Formula  Space group  Case  Functional  Result
Cu2Mg2Se3  No. 166  temperature: 300, bands: hse06, carriers: holes, doping: 19  AMSET (r2SCAN's bands fitted to HSE06's, with spin-orbit coupling)  Seebeck coefficient calculated with AMSET at 300 K and a hole concentration of 10¹⁹ cm⁻³ 324 uV/K; maximum p-type power factor at 300 K from AMSET 28.8 μW/(cm K²); figure of merit zT at 300 K and optimal hole doping, using an assumed value of κl 0.47
LaH3  P63cm  temperature: 300, bands: hse06, carriers: holes, doping: 19  AMSET without the carriers' screening of phonons (r2SCAN's bands fitted to HSE06's, with spin-orbit coupling)  Seebeck coefficient calculated with AMSET at 300 K and a hole concentration of 10¹⁹ cm⁻³ 175 uV/K